Within r2SCAN, MnSe (space group P63mc) is found to have a net spin moment of 0.0 μB per atom.

VCoAl2 (space group P4/mmm) was studied in r2SCAN, where its net spin moment equals 0.0 μB per atom.

Within HSE06+D3, Ba2Sr2Cu2MgScO5TeSeF (space group P4/nmm) is found to have a net spin moment of 0.0 μB per atom.

InMgSr₄ (space group #123) was studied in r2SCAN, where its net spin moment equals 0.1 μB per atom.

Within r2SCAN, AgCrSe₄Zr (space group #74) is found to have a net spin moment of 0.0 μB per atom.

NbNi2Pd9 (space group P-3m1) was studied in r2SCAN, where its net spin moment equals 0.0 μB per atom.

CaMn₂O₆Sr (space group #121) was studied in r2SCAN+U, where its net spin moment equals 0.0 μB per atom.

dimanganese trisulfide (Mn₂S₃) (space group #167) (6 GPa) was studied in r2SCAN+SOC, where its net spin moment equals 0.0 μB per atom.

Within r2SCAN+rVV10, Sn2Sb (space group R-3m) is found to have a net spin moment of 0.0 μB per atom.

Ce₃Na₄S₈Tl (space group #166) was studied in r2SCAN, where its net spin moment equals 0.0 μB per atom.

Within r2SCAN, MgSc₈ (space group #69) is found to have a net spin moment of 0.1 μB per atom.

Within r2SCAN, Ti2Nb5Mo (space group I4/mmm) is found to have a net spin moment of 0.0 μB per atom.

Cl₁₂Na₅U₂ (space group #2) was studied in r2SCAN+U, where its net spin moment equals 0.3 μB per atom.

Within r2SCAN, Co₁₂Pt₁₇ (space group #217) is found to have a net spin moment of 1.1 μB per atom.

Ag₃O₁₂V₄ (space group #5) was studied in r2SCAN, where its net spin moment equals 0.1 μB per atom.

Within r2SCAN, Cu₄HgTh (space group #216) is found to have a net spin moment of 0.0 μB per atom.

Ca3AsN (space group Pm-3m) was studied in r2SCAN+rVV10, where its net spin moment equals 0.0 μB per atom.

Within r2SCAN+U, O₆SbUZn (space group #163) is found to have a net spin moment of 0.0 μB per atom.

As₂CaCu₂Mg (space group #164) was studied in r2SCAN, where its net spin moment equals 0.0 μB per atom.

Within r2SCAN, Mg₂NiZn₃ (space group #166) is found to have a net spin moment of 0.0 μB per atom.

Within r2SCAN, Ba₂BrEuO₃ (space group #129) is found to have a net spin moment of 0.9 μB per atom.

O₉Sr₆Y₂ (space group #164) was studied in r2SCAN+rVV10, where its net spin moment equals 0.0 μB per atom.

B₇Be₃N₇Te₃ (space group #2) was studied in r2SCAN, where its net spin moment equals 0.0 μB per atom.

Within PBEsol, CrTi2SiC4 (space group P3m1) is found to have a net spin moment of 0.2 μB per atom.